DFT results

Crystal & Space group & Functional & Remark & Result \\
\hline
CsScMn2F10 & No. 51 & PBE+U & - & unit cell volume (28 atoms) 406.3 Å³; volume per atom 14.51 Å³ \\
WCu4Al3 & No. 123 & HSE12+SOC & doubtful: it relaxed to a cell whose proportions differ from the given one's by over 8% & unit cell volume (8 atoms) 104.8 Å³ \\